First-principles data

r2SCAN+rVV10 gives Ni3Si(111)/LaCuOSe(101) (remark: this method failed a lab check: work of separation) a work of separation W_sep of 1.46 J/m². r²SCAN predicts that hexagonal ScTa4S8 [P6_3/mmc, hexagonal] has an ω_p of 2.08 eV, an rms electron group velocity at E_F of 3.08 ×10⁵ m/s, a figure of merit ρ_0λ of 36.8 ×10⁻¹⁶ Ω m², a minimum plasma energy ħω_p of 1.14 eV, a plasma frequency along the direction where it is highest of 2.42 eV and a resistivity × MFP along the best axis of 28.3 ×10⁻¹⁶ Ω m². r²SCAN gives tetragonal IrPt4Zn5 [P4/mmm, tetragonal] a Fermi-level density of states of 0.28 per eV per atom. r2SCAN+U and HSE06 gives monoclinic ZnAl2VO6 [C2/c, monoclinic] an optical dielectric constant of 3.61, an ionic contribution to the dielectric constant of 14.5, an optical refractive index of 1.90, a n_max − n_min of 0.124, an optical reflectivity at photon energies below E_g of 0.096 and an α_el of 12.1 Å³ per formula unit. HSE predicts that Ag2MgGaF7 weberite has a calculated direct band gap of 3.86 eV and a calculated band gap including spin-orbit coupling of 3.74 eV. r²SCAN gives orthorhombic disodium dimolybdate [Cmce, orthorhombic] an avg. Bader charge (Na) of 0.90 e, an avg. Bader charge (Mo) of 2.76 e and an avg. Bader charge (O) of -1.05 e. r²SCAN gives Cu2SiO3 [Cmc21] a lattice thermal conductivity along the most conductive direction at 300 K (BTE, r2SCAN) of 4.74 W/m·K. r²SCAN gives orthorhombic ordered Hf1.5Zr0.5Ni [Fmm2, orthorhombic] an ω_p of 2.25 eV, an rms electron group velocity at E_F of 2.22 ×10⁵ m/s, a figure of merit ρ_0λ of 23.6 ×10⁻¹⁶ Ω m², a minimum plasma energy ħω_p of 2.16 eV, a plasma frequency along the direction where it is highest of 2.33 eV and a resistivity × MFP along the best axis of 22.5 ×10⁻¹⁶ Ω m².